Ni₂Mn₃Cr(PO₄)₆ (space group P1) / r²SCAN+U / valence band effective density of states Nv at room temperature: 1.9e+20 cm^-3 / valence-band separation Ev1 − Ev2 within the VBM spin channel: 0.83 eV / ΔE to VB top of opposite spin: 0.28 eV
ZrW₂N₄ (space group Cc), temperature: 300 / r2SCAN meta-GGA / highest principal lattice thermal conductivity (LTC) at room temperature from an r2SCAN phonon BTE calculation: 34.63 W m⁻¹ K⁻¹ / κL (avg., isotopically pure, 300 K, r2SCAN-BTE): 27.68 W m⁻¹ K⁻¹ / four-phonon contribution to the total scattering rate of heat-carrying phonons at room temperature (BTE, r2SCAN): 3.6 % / r2SCAN BTE mean free path Λ50 at 50% thermal conductivity accumulation at room temperature: 82.7 nm / κph,a (300 K, r2SCAN BTE): 16.87 W m⁻¹ K⁻¹ / b-axis κl at room temperature obtained by solving the BTE with the r²SCAN functional: 27.89 W m⁻¹ K⁻¹
LuCu₄Al₈ (space group I4/mmm) / r2SCAN meta-GGA / K0: 116 GPa
Y₄CoPt₃ (space group Pmm2) / r2SCAN meta-GGA / Y 4d projected DOS at the Fermi level (states/eV per Y atom): 0.81 / Pt 5d projected DOS at the Fermi level (states/eV per Pt atom): 0.13 / Co 3d projected DOS at the Fermi level (states/eV per Co atom): 0.64
2H-tin disulfide (space group P-3m1), S_Sn defect / r²SCAN+rVV10 with HSE06 band edges (remark: further charges may be stable) / ZPL position for electron capture by a center of charge +1: 2.02 eV / reorganization energy for electron capture by the q = +1 defect: 0.27 eV / ⟨ħω⟩ (e⁻ capture, initial q = +1): 33 meV / lower bound on the Huang–Rhys factor S for electron capture in charge state +1: 8.3 / classical electron capture barrier for charge state +1: 2.82 eV / peak emission energy Eem for electron capture at charge +1 (if radiative): 1.75 eV
ThFeAl₄ (space group Pmma) / r2SCAN meta-GGA / mass density: 6.22 g/cm3 / energy above the convex hull of competing phases: 26 meV atom⁻¹ / E_coh: 4.54 eV atom⁻¹ / total density of states (TDOS) at EF: 0.19 per eV per atom
CsK₂In₃Cl₆ (space group C2/m) / r²SCAN+rVV10 / K quadrupolar coupling magnitude: 1.64 MHz / highest K NQR frequency: 0.829 MHz
LaGa₂Si₂ (space group P-3m1) / r2SCAN meta-GGA / single-crystal elastic constant C11: 107 GPa / single-crystal elastic constant C12: 56.5 GPa / single-crystal elastic constant C13: 49.7 GPa / single-crystal elastic constant C33: 129 GPa / single-crystal elastic constant C44: 45.6 GPa / single-crystal elastic constant C14: 14.7 GPa
Fe₄Ir (space group I4/m) / r2SCAN meta-GGA / shear modulus μ: 87 GPa / modulus of elasticity: 229 GPa
CaMg₅Se₆ (space group C2/m) / r²SCAN+D4 / calculated widest band gap in the vicinity of the Fermi level: 2.835 eV / calculated energy gap between occupied and unoccupied states: 2.835 eV
Ba₃NiO₄ (space group R-3c) / HSE06 hybrid DFT / volume: 18.4 Å³/atom
ordered Ge₀.₂₅Si₀.₇₅ (space group P-4m2), V_Si defect, on the 1c site with fractional coordinates (0.5, 0.5, 0.5) / r²SCAN with HSE06 band edges (remark: further charges may be stable) / (−1/0) CTL above the VBM: 0.45 eV / (−1/0) CTL below the CBM: 0.48 eV